r2SCAN meta-GGA predicts that Y₂In₂Al in P4/mbm, No. 127 has a density of states at the Fermi level of 0.44 per eV per atom.

r2SCAN meta-GGA gives Y₈FeIn₃ in P6₃mc, No. 186 a density of states at the Fermi level of 0.32 per eV per atom.

r2SCAN meta-GGA gives TaNbMo2 in F-43m a density of states at the Fermi level of 0.64 per eV per atom.

r2SCAN meta-GGA gives HfTa₂Fe₃ in P4/mmm, No. 123 a density of states at the Fermi level of 0.56 per eV per atom.